DFT results

Formula, Space group, Method, Bandgap calculated using HSE06 with SOC [eV], Valence-band-edge spin splitting calculated with HSE06 [meV], Rashba parameter at the valence band maximum (HSE06) [eV Å], HSE06 Rashba fraction of the VBM spin texture [%], Single-axis spin fraction at the valence band edge in HSE06 [%], HSE06-calculated overall uniaxial share of spin polarisation at the valence band edge [%]
La2Bi3Te3I9, Cm, HSE06 with spin-orbit coupling, 0.79, 167, 1.60, 100, 50, 50